Calculated properties

With strained cells' levels (r2SCAN, without spin-orbit coupling), we obtain for orthorhombic Cu₂ZnSiTe₂Se₂ (space group Fmm2) a deformation potential constant E1 for electrons of 4.0 eV.

With r2SCAN meta-GGA, we obtain for hexagonal Fe-Co-Ni compound FeCo₃Ni₃ (space group P6₃/m) a heat of formation of -0.05 eV atom⁻¹.

With r2SCAN+rVV10, we obtain for AuSbS2 (space group P-1) an elastic constant C24 of 8.7 GPa, an elastic constant C25 of 10.3 GPa, an elastic constant C26 of 40.2 GPa, an elastic constant C34 of -6.5 GPa, an elastic constant C35 of 3.2 GPa and an elastic constant C36 of 1.4 GPa.

Calculations on monoclinic yttrium cobalt palladium oxide (Y₂CoPdO₆) (space group P2₁/c) with r2SCAN+U yield a total magnetic moment per atom of 0.00 μ_B/atom.

Calculations on orthorhombic Zr-Pd-Ag compound Zr₄PdAg (space group Cmmm) with r2SCAN meta-GGA (remark: metallic, and in good metals electrons carry most of the heat) yield a K/G of 2.57, a longitudinal wave velocity of 4.82 km s⁻¹, a transverse speed of sound of 2.44 km s⁻¹, an average elastic wave velocity vm of 2.73 km s⁻¹, a T_Debye of 297 K and a κ_min of 0.72 W/m·K.

Calculations on tetragonal copper silver tin telluride (CuAg₂SnTe₄) (space group I4̄2m) with MACE-MPA-0 (machine-learned potential) yield a lowest zone-center optical phonon frequency (negative if imaginary) of 40.91 cm-1.

Calculations on monoclinic strontium lutetium aluminum oxide (Sr₆Lu₂Al₄O₁₅) (space group C2) with HSE06 hybrid DFT yield a calculated VBM–CBM gap of 5.71 eV.

Calculations on holes in SbSeI (space group Pnma) with HSE06 + spin-orbit coupling yield a maximum power factor per unit relaxation time (PF/τ) at 300 K of 22 ×10¹⁰ W/(m K² s), a maximum power factor per unit relaxation time (PF/τ) at 600 K of 35 ×10¹⁰ W/(m K² s) and a maximum power factor per unit relaxation time (PF/τ) at 900 K of 45 ×10¹⁰ W/(m K² s).

Calculations on BaPdS2 (space group Cmcm) with r2SCAN+rVV10 yield a shear modulus of 22.2 GPa, a Young's modulus E of 57.9 GPa, a ν of 0.30, a density ρ of 5.05 g/cc, a B of 48.6 GPa and a universal anisotropy index A^U of 0.90.

With r2SCAN with HSE06 band edges, we obtain for La vacancy in fergusonite LaNbO4 (space group C2/c) (in the growth that favours it most) a defect formation energy ΔHD,q (q = +2, EF = EV) of 3.29 eV, a defect formation energy ΔHD,q (q = +1, EF = EV) of 4.59 eV, a defect formation energy ΔHD,q (q = -1, EF = EV) of 7.39 eV and a defect formation energy ΔHD,q (q = -3, EF = EV) of 9.96 eV.

Calculations on trigonal zirconium niobium carbide (ZrNbC) (space group P3m1) (1 + 1 superlattice) with r2SCAN meta-GGA yield a DOS near EF (about ±0.4 eV) of 0.759 states/eV per atom.

With r2SCAN + spin-orbit coupling, we obtain for orthorhombic silver bismuth selenide (Ag₅BiSe₄) (space group Immm) (remark: The undoped crystal's own electrons and holes change the coefficient by 10 μV/K or more up to 10¹⁹ per cm³ at 300 K, up to 10²⁰ at 600 K and up to 10²⁰ at 900 K, and the second set's often at heavier doping and lower temperature too. Those values, of which some even have their sign reversed, hang on the gap, and on giving electrons and holes the same relaxation time. r2SCAN usually makes a gap too narrow. HSE06 gives these bands a gap of 0.43 eV) a σc/τ (undoped, 300 K) of 0.019 ×10¹⁸ per Ω m s, a σc/τ (undoped, 600 K) of 0.18 ×10¹⁸ per Ω m s and a σc/τ (undoped, 900 K) of 0.74 ×10¹⁸ per Ω m s.

With r2SCAN+rVV10 with HSE06 band edges, we obtain for a vacant selenium site (VSe) in trigonal ordered Hg₀.₂Cd₀.₈Se (space group P3m1) (site 1b at 1/3 2/3 0.17, in the growth that favours it most) (remark: further charges may be stable) a defect formation energy ΔHD,q (q = +2, EF = EV) of 0.25 eV, a defect formation energy ΔHD,q (q = +1, EF = EV) of 1.16 eV and a defect formation energy ΔHD,q (q = 0, EF = EV) of 0.99 eV.

Calculations on tetragonal V-Al compound V₃Al (space group P4/mmm) with r2SCAN meta-GGA yield a heat of formation of -0.19 eV atom⁻¹.

Calculations on hexagonal yttrium rhodium indium germanide (Y₃RhIn₃Ge₂) (space group P6̄2m) with r2SCAN meta-GGA yield a real part of the dielectric constant at a wavelength of 633 nm of 11 and an imaginary dielectric function ε2(633 nm) of 21.

With r2SCAN+rVV10, we obtain for SrIn2UCl8 (space group Pmmm) a total magnetic moment per atom of 0.17 μ_B/atom.

With r2SCAN meta-GGA, we obtain for elpasolite K₂NaInF₆ a r2SCAN electronic dielectric constant of 2.00.

Calculations on rhombohedral lead manganese indium iodide (PbMnIn₂I₆) (space group R3) with r2SCAN+U+rVV10 yield a me* of 0.81 mₑ.

With revTPSS, we obtain for monoclinic Tl₂BiP₂S₇ (space group C2/c) a calculated minimum direct energy gap of 2.24 eV.

With r2SCAN+rVV10, we obtain for a film of PrPt₂ (110) (Fd3̄m) on AlSb (110) (F4̄3m) a shortest interfacial contact distance of 2.36 Å and an interfacial dipole energy of -1.34 eV.

With r2SCAN meta-GGA, we obtain for triclinic Na₂Pd(SeO₄)₂ (space group P1̄) a heat of formation of -1.08 eV atom⁻¹.

With r2SCAN meta-GGA, we obtain for orthorhombic NiC₂N₄H₂ (space group Pnnm) a u_rms(N) along a at 298 K of 0.116 Å, a u_rms(N) along b at 298 K of 0.093 Å, a root mean square atomic displacement (N, ∥ c, 298 K) of 0.128 Å, a u_rms(H) along a at 298 K of 0.157 Å, a u_rms(H) along b at 298 K of 0.126 Å and a root mean square atomic displacement (H, ∥ c, 298 K) of 0.205 Å.

With r2SCAN meta-GGA, we obtain for cubic La-Pd-Au compound La₄Pd₁₂Au (space group Im3̄m) an imaginary part of the dielectric constant due to interband transitions at 3 eV of 20 and an imaginary part of the dielectric constant due to interband transitions at 5 eV of 9.8.

With r2SCAN+rVV10 with HSE06 band edges, we obtain for interstitial Cu in zinc-blende InAs (space group F-43m) (in the growth that favours it most) a defect formation energy ΔHD,q (q = +1, EF = EV) of 0.63 eV and a defect formation energy ΔHD,q (q = 0, EF = EV) of 1.05 eV.

With r2SCAN+U, we obtain for orthorhombic yttrium tungsten oxide (Y₃WO₇) (space group C222₁) (remark: has imaginary modes) a lowest phonon frequency ω_min (imaginary shown as negative) of -93 cm-1 and a frequency of the highest phonon mode of 836 cm-1.

Calculations on cubic cobalt rhodium sulfide (CoRh₅S₈) (space group F4̄3m) with r2SCAN meta-GGA yield a bulk elastic modulus of 110 GPa.

Calculations on a film of NbP (001) (I4₁md) on ZrMo₂ (100) (Fd3̄m) with r2SCAN+rVV10 yield a shortest interfacial contact distance of 2.51 Å.

Calculations on the (101) face of tetragonal iridium germanide (Ir₃Ge) (space group I4/mcm) (Ir termination above IrGe) with r2SCAN meta-GGA yield a direction-averaged surface stress (tensile positive) of 4.1 N/m.

Calculations on triclinic tungsten iron phosphide (WFe₁₅P₆₄) (space group P1) with r2SCANh yield a calculated VBM–CBM gap of 1.02 eV.

Calculations on rhombohedral Al₄C₃ with r2SCAN + spin-orbit coupling yield an undoped thermopower S at 900 K with relaxation time inversely proportional to the DOS of -901 uV/K.

With r2SCAN+rVV10, we obtain for CuSe6Cl2 (space group P-1) a density of states effective mass for electrons of 6.3 mₑ, a conduction-band effective DOS at 300 K of 4e+20 per cm³, an energy distance to the next-lowest conduction band with the same spin orientation of 0.88 eV, a hole mass of 3.8 mₑ, a hole DOS effective mass of 5.5 mₑ and an effective density of states for holes at T = 300 K of 3.2e+20 per cm³.

With r2SCAN meta-GGA, we obtain for MoCoP (space group Pnma) an absolute value of the nuclear quadrupole coupling constant of cobalt of 12.5 MHz, a highest Co NQR frequency of 2.56 MHz, a Vzz(P) of -2.08 ×10²¹ V/m² and a η of the EFG at P of 0.53.